Computed values

MgCu2SiTe3Se in Cm by SevenNet-0 (machine-learned potential) -> shear modulus (VRH average) 13.07 GPa, polycrystalline Young's modulus (Hill) 35.91 GPa, Poisson's ratio (Voigt–Reuss–Hill average) 0.374, v$_{L}$ (polycrystal) 3.619 km/s, transverse elastic wave velocity in the polycrystal 1.623 km/s, θ$_{D}$^el 182.1 K
Sr2RuCu3Ge4 in P-4m2 by DFT (r2SCAN) -> main component V$_{zz}$ of the EFG tensor at Sr -0.90 ×10²¹ V/m², EFG asymmetry parameter η at the Sr site 0.42, magnitude of the Sr quadrupole coupling constant 6.67 MHz, frequency of the uppermost Sr NQR line 1.10 MHz, main component V$_{zz}$ of the EFG tensor at Ru -4.20 ×10²¹ V/m², EFG asymmetry parameter η at the Ru site 0.00
Zr$_{2}$Mn$_{2}$In in Cmmm by DFT (r2SCAN) -> occupation n_5p per In atom 2.5, centre of gravity of the occupied In 5p states with respect to the Fermi energy -2.75 eV
Rb$_{2}$Cr$_{2}$O$_{7}$ (rubidium dichromate) in P$\bar{1}$ by DFT (r2SCAN) -> energy above the convex hull 0.0 meV/atom, cohesive energy per atom 4.61 eV atom⁻¹, D$_{calc}$ 3.28 g cm⁻³ [lab value: density = 3.125 g/cm³ (triclinic)]
Sc$_{5}$HfGa$_{6}$ in Immm by DFT (r2SCAN) -> volume-normalised absorption cross-section of a small spherical particle in water over 400–700 nm 13 μm²/μm³, volume-normalised absorption cross-section of a small spherical particle in water over 700–1350 nm 3.7 μm²/μm³
Ti2FeIr9 in P4/mmm by DFT (r2SCAN) -> G-modulus 177 GPa, modulus of elasticity in tension 446 GPa, Poisson's ratio ν 0.26, D$_{calc}$ 18.4 g cm⁻³, modulus of hydrostatic compression 316 GPa, A^U 0.70
a-La$_{2}$O$_{3}$, substitutional As impurity at the La site (As$_\text{La}$) by hybrid DFT (HSE06) (remark: this method missed its lab check; a learned potential made the glass; often inside a band) -> σ[ε$_{vert}$(0→+1) − E$_{VBM}$] over sites 0.03 eV
YAg$_{2}$Au$_{4}$Al in R$\bar{3}$m by DFT (r2SCAN) -> volume-normalised absorption cross-section of a small spherical particle in water over 400–700 nm 17 μm²/μm³, volume-normalised absorption cross-section of a small spherical particle in water over 700–1350 nm 3.3 μm²/μm³
BiHfIrO$_{6}$ in P$\bar{3}$1c, calculated at 300 K by DFT (r2SCAN) -> median mean free path of heat-carrying phonons 14 nm, median velocity of the phonons responsible for heat conduction 2.0 km/s, median lifetime of the phonons responsible for heat conduction 6.9 ps
ScGaO3 in P63cm by DFT (r2SCAN) (remark: signs depend on the cell's orientation) -> d33 coefficient for second-harmonic generation 1.19 pm/V, d31 coefficient for second-harmonic generation -0.60 pm/V
Cu$_{2}$GaS$_{3}$ in Cc, (010)-oriented surface by DFT (r2SCAN) -> adsorption energy of intact H$_{2}$O (r²SCAN) -0.98 eV
Sc2TaFe in P4mm by DFT (r2SCAN) -> reflectivity at 450 nm 50 %, reflectivity at 550 nm 47 %, reflectivity at 633 nm 51 %, reflectivity at 650 nm 53 %
Cu$_{2}$PtSi in Immm by DFT (r2SCAN) -> Drude plasma frequency 6.83 eV, v$_{F}$,rms 9.25 ×10⁵ m/s, ρ·λ 10.2 ×10⁻¹⁶ Ω m², minimum plasma frequency 4.90 eV, maximum plasma frequency 7.71 eV, ρλ along the most favorable axis 8.25 ×10⁻¹⁶ Ω m²
Ag3TaS4 in P-43m by r2SCAN+rVV10 and r2SCAN -> electron Fröhlich coupling constant 0.221, stabilisation energy of the electron polaron 8.7 meV, electron polaron mass 0.57 m₀, valence-band Fröhlich constant 0.277, binding energy E$_{pol}$ of a hole polaron 11 meV, hole effective mass including the polaron correction 0.85 m₀
Rb$_{2}$HgPtBr$_{6}$ in Fm$\bar{3}$m by r2SCAN+rVV10 -> ΔE$_{f}$ -1.04 eV atom⁻¹
Sr$_{2}$GeO$_{4}$ (strontium orthogermanate) in P2$_{1}$/c by DFT (LDA) (remark: doubtful: it includes the strain energy of another functional's geometry) -> ΔE$_{f}$ -2.90 eV atom⁻¹
CaIrGe$_{3}$ in I4mm, (100)-oriented surface, terminated by CaIrGe$_{3}$ over CaIrGe$_{3}$ by DFT (r2SCAN) -> work function Φ 4.17 eV
Mo4W5 in P-3m1, +4.5% shear strain between [1-100] and [0001] by hybrid DFT (HSE06) -> lowest q = 0 optical phonon frequency ν$_{opt}$ (minus sign if imaginary) 122.3 cm-1
Zr2FeNiSb2 in R3m by DFT (r2SCAN) -> percent a-axis strain at 1% volumetric strain 0.33, relative change in cell parameter c (%) for a relative volume change of 1% 0.33
AlTiO3 in P1, #1 by r2SCAN+U and HSE06 -> static dielectric constant 13.9
Li$_{6}$NI$_{3}$ in I4/m by r2SCAN shifted to the HSE06 gap -> long-wavelength refractive index 1.99, electronic dielectric constant 3.95, real part of the complex refractive index at 589 nm 2.06, optical birefringence (λ → ∞) 0.006, birefringence at 589 nm 0.003, V-number 18
KBaGa in Cmcm by DFT (r2SCAN) -> color coordinate difference a* − b* -12.4
TlAsTeO6 in P312 by DFT (r2SCAN) -> average QTAIM charge of Tl 0.88 e, average QTAIM charge of As 2.83 e, average QTAIM charge of Te 3.39 e, average QTAIM charge of O -1.18 e
Ni5ZnAl4 in P4/mmm by DFT (r2SCAN) -> volume-normalised absorption cross-section of a small spherical particle in water over 400–700 nm 23 μm²/μm³, volume-normalised absorption cross-section of a small spherical particle in water over 700–1350 nm 7.6 μm²/μm³